beta-Ba₃YB₃O₉, calculated at 300 K by r2SCAN → κ_lat 1.6 W/m-K, κ_lat without phonon-isotope scattering 1.7 W/m-K, lattice thermal conductivity at a grain size of 100 nm 1.3 W/m-K, lattice contribution to the thermal diffusivity 0.82 mm²/s, constant-volume heat capacity 2.01 MJ/(m³ K), anharmonic linewidth/frequency (heat-capacity-weighted, %) 3.2
rhombohedral Sn₂Ru₃Ta₂ (R3m), calculated at 300 K by r2SCAN → a-axis phonon thermal conductivity κ_ph 10 W/m-K, lattice thermal conductivity along the b axis 10 W/m-K, LTC along the c-axis 10 W/m-K
monoclinic CrBa₅N₅ (C2/m), calculated at 300 K by r2SCAN+rVV10 → κ_lat 2.7 W/m-K, κ_lat without phonon-isotope scattering 2.7 W/m-K, lattice thermal conductivity at a grain size of 100 nm 1.7 W/m-K, lattice contribution to the thermal diffusivity 1.9 mm²/s, constant-volume heat capacity 1.43 MJ/(m³ K), anharmonic linewidth/frequency (heat-capacity-weighted, %) 2.7
alpha-SnO, calculated at 300 K by r2SCAN+rVV10 → κ_lat 9.0 W/m-K, κ_lat without phonon-isotope scattering 9.2 W/m-K, lattice thermal conductivity at a grain size of 100 nm 6.4 W/m-K, lattice contribution to the thermal diffusivity 4.3 mm²/s, constant-volume heat capacity 2.08 MJ/(m³ K), anharmonic linewidth/frequency (heat-capacity-weighted, %) 4.2